| Crystal | Symmetry | Method | Remark | Result |
|---|---|---|---|---|
| CeIr3B | Pm-3m | PBEsol | doubtful | volume of the conventional unit cell 75.22 Å³; number of atoms in the cell 5 |
| SnCdS2 | #5 | PBEsol | - | volume of the conventional unit cell (Z = 2) 189.2 Å³ |
| La2RuPd | #38 | HSE06 | - | volume of the conventional unit cell 195.7 Å³; number of formula units Z 2; volume per atom 24.46 Å³ |
| Sn4ZnS5 | I4/mmm | rev-vdW-DF2 | - | volume of the conventional unit cell (Z = 2) 477.7 Å³ |